compound & space group & case & theory & remark & result \\
\hline
orthorhombic HfTi$_3$C$_2$N$_2$ & Pmmm & -0.5% biaxial strain in the (001) plane & MS2 & - & density of states N(E) averaged over approximately E$_F$ ± 0.2 eV 0.265 states/eV per atom \\
NaMg3(CO3)4 & R32 & - & r²SCAN & - & formation energy per atom -2.01 eV/atom \\
orthorhombic LiVN$_2$ & Pna2$_1$ & - & r²SCAN & - & calculated smallest valence-to-conduction band separation at the same k-point 1.96 eV \\
Zn2Sn2AsP3 & C2 & Nd on Zn's site & HSE & 4f levels left out & (+/0) defect level above the top of the valence band 1.39 eV; (+/0) defect level below the bottom of the conduction band 0.00 eV \\